First-principles data

[hybrid DFT (HSE06)] Ba₂AsI [R-3m]: unit-cell volume (hexagonal axes, 12 atoms) = 507.6 Å³, volume per atom = 42.30 Å³
[PET-OMat-S (machine-learned potential)] Fe3Al [Fm-3m]: unit cell volume (16 atoms) = 187.9 Å³, volume per atom = 11.75 Å³
[PET-OMAD-S (machine-learned potential)] α′-InAg₃: cell volume = 71.02 Å³, number of atoms in the cell = 4
[DFT (r2SCAN)] ZrHf₃Si₂ [P-62m]: unit cell volume = 343.4 Å³, number of atoms in the cell = 18
[DFT (LDA)] SnSi₅C₆ [P3m1]: volume of the conventional unit cell = 132.8 Å³, number of formula units Z = 1, volume per atom = 11.06 Å³
[DFT-PBEsol] silicon carbide (SiC) [Imm2]: cell volume = 90.10 Å³, number of atoms in the cell = 8
[DFT-PBE] AlYF₆ [Fm-3m]: conventional cell volume (Z = 4) = 516.5 Å³, volume per atom = 16.14 Å³
[r2SCANh] SnCdCu₂Te₃Se [Cm]: unit-cell volume = 458.2 Å³, number of formula units Z = 2, volume per atom = 28.64 Å³
[DFT (r2SCAN)] NaOsSiO6 [P312]: volume of the unit cell (Z = 1) = 106.3 Å³, volume per atom = 11.81 Å³
[DFT-PBEsol] Sc₆C₂O₂N [C2/m]: conventional cell volume = 278.7 Å³, number of formula units Z = 2
[DFT (r2SCAN)] CuMgY [P-62m]: volume of the unit cell = 191.4 Å³, number of atoms in the cell = 9
[DFT-PBEsol] WMoZr₂Te₁₆ [I422]: unit cell volume (40 atoms) = 1155 Å³